## CuScZrS4 (Imma)
HSE06+SOC results
intrinsic a-axis conductivity per unit relaxation time (σa/τ) at T = 600 K: 0.0029 ×10¹⁸ per Ω m s
intrinsic a-axis conductivity per unit relaxation time (σa/τ) at T = 900 K: 0.063 ×10¹⁸ per Ω m s
intrinsic σ/τ along b at 600 K: 0.0034 ×10¹⁸ per Ω m s
intrinsic σ/τ along b at 900 K: 0.073 ×10¹⁸ per Ω m s
intrinsic c-axis conductivity normalised by the relaxation time τ at 600 K: 0.0026 ×10¹⁸ per Ω m s
intrinsic c-axis conductivity normalised by the relaxation time τ at 900 K: 0.053 ×10¹⁸ per Ω m s

## Ca6Te5Se (C2/m)
r2SCAN+SOC results
intrinsic conductivity normalised by the relaxation time τ at 900 K: 0.00023 ×10¹⁸ per Ω m s

## Sc4SeS5 (C2/m)
r2SCAN+SOC results
remark: The undoped crystal's own electrons and holes change the coefficient by 10 μV/K or more up to 10¹⁹ per cm³ at 600 K and up to 10²⁰ at 900 K, and the second set's often at heavier doping and lower temperature too. Those values, of which some even have their sign reversed, hang on the gap, and on giving electrons and holes the same relaxation time. r2SCAN usually makes a gap too narrow. HSE06 gives these bands a gap of 0.95 eV
undoped conductivity-to-relaxation-time ratio in the third most conductive principal direction at room temperature: 0.00036 ×10¹⁸ per Ω m s
undoped conductivity-to-relaxation-time ratio in the third most conductive principal direction at 600 K: 0.046 ×10¹⁸ per Ω m s
undoped conductivity-to-relaxation-time ratio in the third most conductive principal direction at 900 K: 0.25 ×10¹⁸ per Ω m s

## Sn5SeS4 (C2/m)
HSE06+SOC results
undoped conductivity-to-relaxation-time ratio in the third most conductive principal direction at room temperature: 0.59 ×10¹⁸ per Ω m s
undoped conductivity-to-relaxation-time ratio in the third most conductive principal direction at 600 K: 4.6 ×10¹⁸ per Ω m s
undoped conductivity-to-relaxation-time ratio in the third most conductive principal direction at 900 K: 11 ×10¹⁸ per Ω m s